DFT results

| Formula | Space group | Functional | Vzz at the Ni nucleus [×10²¹ V/m²] | (Vxx − Vyy)/Vzz at the Ni site | Absolute value of the nuclear quadrupole coupling constant of nickel [MHz] | max. NQR freq. (Ni) [MHz] |
|---|---|---|---|---|---|---|
| Ti4Ni3 | R-3, no. 148 | r2SCAN meta-GGA | -1.91 | 0.93 | 7.49 | 4.25 |